## BaMgCuSn2 [#119]
r2SCAN results
principal EFG component Vzz at the Sn site: -12.1 ×10²¹ V/m²
(Vxx − Vyy)/Vzz at the Sn site: 0.95

## Ca2LuSbO6 [#148]
r2SCAN results
principal EFG component Vzz at the Ca site: 4.08 ×10²¹ V/m²
(Vxx − Vyy)/Vzz at the Ca site: 0.00
magnitude of the Ca quadrupole coupling constant: 4.03 MHz
highest zero-field quadrupole resonance frequency of the Ca nuclei: 0.863 MHz
principal EFG component Vzz at the Lu site: 11.1 ×10²¹ V/m²
(Vxx − Vyy)/Vzz at the Lu site: 0.00

## ordered KNa0.5Li0.5O [#72]
r2SCAN results
principal EFG component Vzz at the K site: 2.19 ×10²¹ V/m²
(Vxx − Vyy)/Vzz at the K site: 0.85
magnitude of the K quadrupole coupling constant: 3.19 MHz
highest zero-field quadrupole resonance frequency of the K nuclei: 1.78 MHz
principal EFG component Vzz at the Na site: -1.56 ×10²¹ V/m²
(Vxx − Vyy)/Vzz at the Na site: 0.53

## IrZnSn4 [#12]
r2SCAN results
principal EFG component Vzz at the Zn site: -5.91 ×10²¹ V/m²
(Vxx − Vyy)/Vzz at the Zn site: 0.19
magnitude of the Zn quadrupole coupling constant: 17.4 MHz
highest zero-field quadrupole resonance frequency of the Zn nuclei: 5.19 MHz

## Rb3BiSb2O6 [#164]
r2SCAN results
principal EFG component Vzz at the Bi site: 3.02 ×10²¹ V/m²
(Vxx − Vyy)/Vzz at the Bi site: 0.00
magnitude of the Bi quadrupole coupling constant: 30.8 MHz
highest zero-field quadrupole resonance frequency of the Bi nuclei: 5.14 MHz
principal EFG component Vzz at the Sb site: -29.9 ×10²¹ V/m²
(Vxx − Vyy)/Vzz at the Sb site: 0.00

## Mn2FeInC [P4/mmm]
r2SCAN results
principal EFG component Vzz at the In site: -2.66 ×10²¹ V/m²
(Vxx − Vyy)/Vzz at the In site: 0.18
magnitude of the In quadrupole coupling constant: 49.7 MHz
highest zero-field quadrupole resonance frequency of the In nuclei: 8.26 MHz
principal EFG component Vzz at the C site: 0.80 ×10²¹ V/m²
(Vxx − Vyy)/Vzz at the C site: 0.94

## C12H10Br6CuN2O2 [#14]
r2SCAN+rVV10 results
principal EFG component Vzz at the N site: -4.66 ×10²¹ V/m²
(Vxx − Vyy)/Vzz at the N site: 0.26
magnitude of the N quadrupole coupling constant: 2.30 MHz
highest zero-field quadrupole resonance frequency of the N nuclei: 1.88 MHz
principal EFG component Vzz at the Cu site: 4.73 ×10²¹ V/m²
(Vxx − Vyy)/Vzz at the Cu site: 0.58

## NiSnOS [P-1]
r2SCAN results
principal EFG component Vzz at the O site: 4.13 ×10²¹ V/m²
(Vxx − Vyy)/Vzz at the O site: 0.95
magnitude of the O quadrupole coupling constant: 2.56 MHz
highest zero-field quadrupole resonance frequency of the O nuclei: 0.681 MHz
principal EFG component Vzz at the S site: -5.23 ×10²¹ V/m²
(Vxx − Vyy)/Vzz at the S site: 0.54

## ordered Cs0.5Rb0.5S [#62]
r2SCAN+rVV10 results
principal EFG component Vzz at the Cs site: 1.57 ×10²¹ V/m²
(Vxx − Vyy)/Vzz at the Cs site: 0.25
magnitude of the Cs quadrupole coupling constant: 0.130 MHz
highest zero-field quadrupole resonance frequency of the Cs nuclei: 0.028 MHz
principal EFG component Vzz at the Rb site: -1.00 ×10²¹ V/m²
(Vxx − Vyy)/Vzz at the Rb site: 0.30

## Na6UMo4O18 [#2]
r2SCAN results
principal EFG component Vzz at the U site: 90.7 ×10²¹ V/m²
(Vxx − Vyy)/Vzz at the U site: 0.11

## Hf3Fe4Ge4 [#71]
r2SCAN results
principal EFG component Vzz at the Fe site: -2.97 ×10²¹ V/m²
(Vxx − Vyy)/Vzz at the Fe site: 0.02

## ZrSnSb [Fddd]
r2SCAN results
principal EFG component Vzz at the Zr site: -5.33 ×10²¹ V/m²
(Vxx − Vyy)/Vzz at the Zr site: 0.59
magnitude of the Zr quadrupole coupling constant: 22.7 MHz
highest zero-field quadrupole resonance frequency of the Zr nuclei: 6.42 MHz
principal EFG component Vzz at the Sn site: -35.5 ×10²¹ V/m²
(Vxx − Vyy)/Vzz at the Sn site: 0.44